crystal & symmetry & theory & result \\
\hline
Rb$_{6}$SrF$_{8}$ & #225 & a learned potential, quasi-harmonic to first order, on a structure that the potential relaxed and DFT didn't & mean linear thermal expansion at 300 K by a learned potential 27.9 10⁻⁶/K; mean Grüneisen parameter at 300 K by a learned potential 1.34; thermal pressure coefficient at 300 K by a learned potential 2.25 MPa/K; thermal expansion along a at 300 K by a learned potential 27.9 10⁻⁶/K; thermal expansion along b at 300 K by a learned potential 27.9 10⁻⁶/K; thermal expansion along c at 300 K by a learned potential 27.9 10⁻⁶/K \\
SrSbS3 & C2/m & r2SCAN+rVV10 & calculated band gap 0.72 eV \\
ScInN$_{2}$ & #156 & PET-OMat-S (machine-learned potential) & bulk modulus 128 GPa \\
La$_{3}$NiInS$_{7}$ & #173 & r2SCAN shifted to the HSE06 gap & refractive index at long wavelengths 2.45; electronic permittivity 6.00; refractive index at 589 nm 2.58; birefringence at long wavelengths 0.027; birefringence at 589 nm 0.053; Abbe number 14 \\